Computed values

With HSE, we obtain for cubic copper (Cu) in No. 229 an elastic constant C11 of 121.4 GPa, an elastic constant C12 of 127.3 GPa and an elastic constant C44 of 93.59 GPa. Calculations on Cs in Im-3m with r2SCAN0 (remark: from a calculation that gave no moduli) yield an elastic constant C11 of 1.7 GPa, an elastic constant C12 of 2.1 GPa, an elastic constant C13 of 2.1 GPa, an elastic constant C33 of 1.7 GPa, an elastic constant C44 of 1.4 GPa and an elastic constant C66 of 1.4 GPa. Measurements on it find a C11 of 2.47 GPa (bcc, single crystal, 78 K), a C12 of 2.06 GPa (cubic, single crystal, 78 K) and a C44 of 1.44 GPa (bcc, single crystal, 280 K). With HSE06+D3, we obtain for Fe3Si in Fm-3m (remark: in the listed cell's axes, as a mean over any domains of the calculated R-3m structure) an elastic constant C11 of 195 GPa, an elastic constant C12 of 114 GPa, an elastic constant C13 of 114 GPa, an elastic constant C33 of 195 GPa, an elastic constant C44 of 155 GPa and an elastic constant C66 of 155 GPa. In the lab, it shows a C11 of 232 GPa (single crystal, 293 K, ultrasonic), a C12 of 156 GPa (single crystal, 293 K, ultrasonic) and a C44 of 135 GPa (single crystal, 293 K, ultrasonic).